compound & symmetry & system & theory & remark & result \\
\hline
Ag2SnSe2S & Cmc21 & - & r²SCAN + SOC & The undoped crystal's own electrons and holes change the coefficient by 10 μV/K or more up to 10¹⁸ per cm³ at 300 K, up to 10¹⁹ at 600 K and up to 10²⁰ at 900 K, and the second set's often at heavier doping and lower temperature too. Those values, of which some even have their sign reversed, hang on the gap, and on giving electrons and holes the same relaxation time. r2SCAN usually makes a gap too narrow. HSE06 gives these bands a gap of 0.80 eV & undoped Seebeck coefficient (300 K) -350 μV/K; undoped Seebeck coefficient (600 K) -177 μV/K; undoped Seebeck coefficient (900 K) -128 μV/K \\
half-Heusler TiPtGe & F$\bar{4}$3m, no. 216 & As atom occupying a Ge lattice site (As$_\text{Ge}$), optimal growth conditions for forming the defect & r²SCAN with HSE06 band edges & further charges may be stable & formation energy with Fermi level at valence band top (charge +1) -0.68 eV; formation energy with Fermi level at valence band top (charge 0) 0.93 eV \\
MgAl$_2$HfO$_6$ & P$\bar{3}$m1, no. 164 & - & HSE06+D3(BJ) & - & calculated band gap 3.3 eV \\
Zr$_2$TaIn & P4/mmm, no. 123 & - & r²SCAN & - & absorption of a small sphere in water (400 to 700 nm) 11 μm²/μm³; absorption of a small sphere in water (700 to 1350 nm) 6.2 μm²/μm³ \\
LaYAu$_2$ & Amm2, no. 38 & - & r²SCAN & - & elastic constant (C44) 5.6 GPa; elastic constant (C55) 34.5 GPa; elastic constant (C66) 41.3 GPa \\
PbCrO(BO$_3$) & Pnma, no. 62 & - & r²SCAN+U & - & electrons per atom (filled shells, B 2p) 1.1; band centre from the valence band top (filled shells, B 2p) -5.72 eV; electrons per atom (filled shells, O 2p) 5.0; band centre from the valence band top (filled shells, O 2p) -4.05 eV \\
BaNiRu$_2$O$_8$ & C2/m, no. 12 & - & HSE06 & - & calculated least direct gap 2.14 eV \\
CrNi$_5$Ir$_6$ & C2/m, no. 12 & - & r²SCAN & - & formation energy 0.0 eV/atom \\
ZnIn$_2$SnAs$_4$ & I$\bar{4}$2m, no. 121 & - & r²SCAN+rVV10 & - & electron mass (in the ab plane) 0.024 m_e; electron mass (along c) 0.027 m_e \\
MgInAlS$_4$ & Imma, no. 74 & - & HSE06 & - & calculated band gap 2.1 eV \\
V3GaCN & P-3m1 & - & r²SCAN & - & field gradient Vzz (Ga) -13.6 ×10²¹ V/m²; field gradient's asymmetry (Ga) 0.06; quadrupole coupling size (Ga) 56.3 MHz; highest NQR line (Ga) 28.1 MHz; field gradient Vzz (C) 0.26 ×10²¹ V/m²; field gradient's asymmetry (C) 0.30 \\
CrSeI & Cmcm, no. 63 & - & r²SCAN+rVV10 & - & electron mass within layers 0.49 m_e; electron density of states mass 2.1 m_e; effective density of conduction states at 300 K 7.7e+19 per cm³; distance to the next conduction band of its spin 0.00 eV; distance to the conduction bottom of the other spin 1.49 eV; hole mass 0.37 m_e \\
CuMnHfSe$_4$ & Imma, no. 74 & - & r²SCAN & - & rms displacement at 298 K (Cu, a) 0.113 Å; rms displacement at 298 K (Cu, b) 0.119 Å; rms displacement at 298 K (Cu, c) 0.120 Å; rms displacement at 298 K (Mn, a) 0.106 Å; rms displacement at 298 K (Mn, b) 0.100 Å; rms displacement at 298 K (Mn, c) 0.106 Å \\
Ag$_5$Al$_2$ & R$\bar{3}$m, no. 166 & - & SevenNet-0 (machine-learned potential) & - & volume 17 Å³/atom \\
Rb2F13 & P-1 & - & r²SCAN + SOC & - & magnetic anisotropy constant 0.011 MJ/m³; magnetic anisotropy energy 0.0080 meV per magnetic atom \\
KLiMnO$_2$ & C2/m, no. 12 & at 300 kelvin & r²SCAN+U & - & lattice thermal conductivity within one 100 nm grain (a) 1.9 W/(m K); lattice thermal conductivity within one 100 nm grain (b) 3.2 W/(m K); lattice thermal conductivity within one 100 nm grain (c) 1.7 W/(m K) \\
NiCoAs$_2$S$_2$ & P2$_1$, no. 4 & - & r²SCAN & - & formation energy -0.4 eV/atom \\
CaZrV$_2$O$_8$ (100) & I$\bar{4}$m2, no. 119 & slab thickness = 3.5 Å & LDA+U & - & calculated smallest direct gap 2.923 eV \\
fcc Pd(111)/trigonal GeO$_2$(10$\bar{1}$1) interface & - & - & r²SCAN+rVV10 & - & shortest distance across 2.14 Å \\
Bi$_2$GeO$_5$ & C2/c, no. 15 & n-type carriers & r²SCAN + SOC & - & Seebeck coefficient at 300 K (doping 1e+18 per cm³) -556 μV/K; Seebeck coefficient at 300 K (doping 1e+19 per cm³) -359 μV/K; Seebeck coefficient at 300 K (doping 1e+20 per cm³) -175 μV/K \\
bixbyite In2O3 & Ia-3 & Mo on In's site, site 24d at 0.28 0 0.25 & HSE06 & further charges may be stable & zero phonon line (hole capture at charge +2) 1.59 eV; relaxation energy (hole capture at charge +2) 0.96 eV; mean phonon energy (hole capture at charge +2) 72 meV; lower bound on the Huang Rhys factor (hole capture at charge +2) 13.4; classical barrier to nonradiative capture (hole capture at charge +2) 0.10 eV \\
VFeCoAl & F$\bar{4}$3m, no. 216 & - & PBEsol & - & density of states within about 0.2 eV of the Fermi level 0.812 states/eV per atom; mean Fermi velocity 1.695 10⁵ m/s; spin polarisation near the Fermi level 78.31 %; largest spin moment on one atom 0.585 μB \\
Ti$_6$C$_2$O & P4$_2$/mnm, no. 136 & dilute Co impurity & r²SCAN & it replaces C; with a chemical potential of -2.22 eV for the replaced atom & heat of solution from its element 1.76 eV \\
ZrTaFe2 & P4/mmm & - & rSCAN & - & net magnetic moment 0.3 μB/atom \\